First-principles data

Pd₃Ag₄Bi (space group I4/mmm) by r²SCAN -> distance to the convex hull 91 meV atom⁻¹, cohesive energy E_c 3.31 eV per atom, total density of states (TDOS) at E_F 0.35 per eV per atom, bare electronic specific heat coefficient γ 6.56 mJ/(mol K²), ρ_calc 11.32 g/cm3, spin-orbit-corrected formation energy per atom -0.033 eV per atom
Ru2MnSn (space group P4/mmm) by r²SCAN -> distance to the convex hull 52 meV atom⁻¹, cohesive energy E_c 4.94 eV per atom, total density of states (TDOS) at E_F 0.46 per eV per atom, bare electronic specific heat coefficient γ 4.32 mJ/(mol K²), ρ_calc 10.41 g/cm3, spin-orbit-corrected formation energy per atom -0.165 eV per atom
Ni₂CuAgIn₂ (space group Amm2) by PBEsol+DMFT -> electronic specific-heat coefficient γ 8.688 mJ/(mol K²)
Co₃Al (space group P6̄m2) by PBEsol+DMFT -> electronic specific-heat coefficient γ 47.12 mJ/(mol K²)
Ag2CdSnSe2S2 (space group Fmm2) by r²SCAN+rVV10 -> isochoric molar heat capacity at 50 K 84.8 J/(mol K), isochoric molar heat capacity at 100 K 136.8 J/(mol K), isochoric molar heat capacity at 200 K 177.6 J/(mol K), isochoric molar heat capacity at 298 K 188.8 J/(mol K), isochoric molar heat capacity at 600 K 196.8 J/(mol K), isochoric molar heat capacity at 1000 K 198.4 J/(mol K)
IrCo₃ (space group Imm2) by PBEsol+DMFT -> electronic specific-heat coefficient γ 44.88 mJ/(mol K²)
CsMn₄S₈ (space group R3̄m) by r²SCAN+rVV10 -> distance to the convex hull 0.0 meV atom⁻¹, cohesive energy E_c 3.95 eV per atom, total density of states (TDOS) at E_F 0.29 per eV per atom, bare electronic specific heat coefficient γ 8.8 mJ/(mol K²), ρ_calc 3.01 g/cm3
Bi3TiNbO9 (space group P21) by r²SCAN -> isochoric molar heat capacity at 50 K 64 J/(mol K), isochoric molar heat capacity at 100 K 136 J/(mol K), isochoric molar heat capacity at 200 K 232 J/(mol K), isochoric molar heat capacity at 298 K 281 J/(mol K), isochoric molar heat capacity at 600 K 328 J/(mol K), isochoric molar heat capacity at 1000 K 342 J/(mol K)
Li₂PaPuCl₈ (space group P1̄) by r²SCAN+U -> distance to the convex hull 48 meV atom⁻¹, total density of states (TDOS) at E_F 0.26 per eV per atom, bare electronic specific heat coefficient γ 7.4 mJ/(mol K²), ρ_calc 3.69 g/cm3, N(E_F) with SOC 0.34 per eV per atom
Sr₂PtRuO₆ (space group C2/m) by r²SCAN -> distance to the convex hull 57 meV atom⁻¹, cohesive energy E_c 5.12 eV per atom, total density of states (TDOS) at E_F 0.08 per eV per atom, bare electronic specific heat coefficient γ 2.0 mJ/(mol K²), ρ_calc 6.96 g/cm3, spin-orbit-corrected formation energy per atom -1.866 eV per atom
Pd3Ni5 (space group Cmmm) by PBEsol+DMFT -> electronic specific-heat coefficient γ 170.88 mJ/(mol K²)
Ni₇Sn (space group Fm3̄m) by PBEsol+DMFT -> electronic specific-heat coefficient γ 78.720 mJ/(mol K²)
Fe₅Co (space group P6̄2m) by PBEsol+DMFT -> electronic specific-heat coefficient γ 27.390 mJ/(mol K²)
gamma′-Ni₄N, (001) biaxial strain, ε = -1.2% by PBEsol+DMFT -> electronic specific-heat coefficient γ 27.105 mJ/(mol K²)
Ru2O3 (space group C2/c), on the lattice of Nb2O3 by PBEsol+DMFT -> electronic specific-heat coefficient γ 8.960 mJ/(mol K²)
Mn₅SnO₁₂ (space group C2/m) by r²SCAN+U+rVV10 -> isochoric molar heat capacity at 50 K 29 J/(mol K), isochoric molar heat capacity at 100 K 83 J/(mol K), isochoric molar heat capacity at 200 K 220 J/(mol K), isochoric molar heat capacity at 298 K 311 J/(mol K), isochoric molar heat capacity at 600 K 407 J/(mol K), isochoric molar heat capacity at 1000 K 434 J/(mol K)